DFT results

GGA-PBEsol predicts that KGdPdO$_{3}$ (space group C2/m, monoclinic) has a volume of the unit cell of 355.6 Å³ and a number of atoms in the cell of 24. r2SCAN meta-GGA predicts that NaSr$_{5}$GeSe$_{5}$ (space group P$\bar{4}$2m, tetragonal) has a conventional cell volume of 1451 Å³ and a number of atoms in the cell of 48. HSE06 hybrid DFT gives β-strontium monoaluminate (space group P6$_{3}$22, hexagonal) a volume of the conventional unit cell of 196.2 Å³ and a number of formula units Z of 2. r2SCAN meta-GGA predicts that CsC$_{2}$N$_{5}$ (space group C2/c, monoclinic) has a unit cell volume of 554.4 Å³ and a number of atoms in the cell of 32. r2SCAN+rVV10 gives YRhO3 (space group Cmcm) a conventional cell volume (Z = 4) of 221.4 Å³ and a volume per atom of 11.07 Å³. r2SCAN meta-GGA gives La2PdGa7 (space group P-4m2) a volume of the unit cell of 199.4 Å³ and a number of atoms in the cell of 10. r2SCAN meta-GGA predicts that Ti$_{4}$N$_{3}$ (space group I4/mmm, tetragonal) has a volume of the conventional unit cell of 150.5 Å³ and a number of atoms in the cell of 14. GGA-PBEsol predicts that K2AuAs (space group Cmcm) has a volume of the unit cell (16 atoms) of 460.8 Å³. r2SCAN meta-GGA gives Sr2YS3 (space group P-3m1) a volume of the conventional unit cell of 149.5 Å³ and a number of formula units Z of 1. r2SCAN meta-GGA gives LaYGa (space group Pnma, orthorhombic) a cell volume V of 349.4 Å³ and a number of atoms in the cell of 12. r2SCAN+rVV10 gives Hg(CN)$_{2}$ (space group I$\bar{4}$2d, tetragonal) a conventional cell volume of 784.4 Å³ and a number of atoms in the cell of 40. DFT-LDA gives LiGeSiN3 (space group Cm) a unit cell volume of 245.7 Å³, a number of atoms in the cell of 24 and a volume per atom of 10.24 Å³.